Computed values

* K₂MgZr₂Se₆ (C2/m, no. 12): r2SCAN+rVV10 average volume per atom 27.6 Å3/atom
* SrMn6O11 (Cmc21), at 600 K: r2SCAN+U κ_L along a 3.0 W/(m K), LTC along the b-axis 1.9 W/(m K), lattice thermal conductivity along the c axis 2.1 W/(m K)
* LuY₃O₆ (C2, no. 5): r²SCAN oxygen 2p occupation number per atom 4.9, oxygen 2p band centre (filled states only, valence band top at zero) -1.59 eV
* Ta₃V₃Sb₂ (R32, no. 155): r²SCAN optical reflectivity R at 450 nm 55 %, optical reflectivity R at 550 nm 57 %, optical reflectivity R at 633 nm 60 %, optical reflectivity R at 650 nm 60 %
* cubic ErAs(100)/orthorhombic Zr₃AlN(001) interface: r2SCAN+rVV10 work of separation per unit area 1.86 J/m2, minimum interfacial distance 2.54 angstrom, work function of ErAs minus that of Zr₃AlN 0.519 eV
* BiAlAsO6 (P-31c), holes: r2SCAN + spin-orbit coupling (remark: The undoped crystal's own electrons and holes change the coefficient by 10 μV/K or more up to 10²¹ per cm³ at 300 K, up to 10²¹ at 600 K and up to 10²¹ at 900 K, and the second set's often at heavier doping and lower temperature too. Those values hang on the overlap, and on giving electrons and holes the same relaxation time. r2SCAN can close a real gap. HSE06 gives these bands no gap) highest power factor normalised by the relaxation time at 300 K 9.1 ×10¹⁰ W/(m K² s), highest power factor normalised by the relaxation time at 600 K 5.7 ×10¹⁰ W/(m K² s), highest power factor normalised by the relaxation time at 900 K 3.8 ×10¹⁰ W/(m K² s)
* hexagonal WN(0001)/rhombohedral RbNdO₂(0001) interface: r2SCAN+rVV10 with HSE06 band edges (remark: this method failed a lab check: a barrier's change between two metals on one substrate; 4f levels left out) Schottky barrier height for electrons 4.08 eV, Schottky barrier height for holes 0.71 eV
* (HCl)₂(SeCl₄) (C2/c, no. 15): r2SCAN+rVV10 shifted to the HSE06 gap refractive index n (λ → ∞) 2.02, electronic dielectric constant 4.10, refractive index n (λ = 589 nm) 2.13, Δn(λ → ∞) 0.171, birefringence value (Δn) at λ = 589 nm 0.218, ν_d 12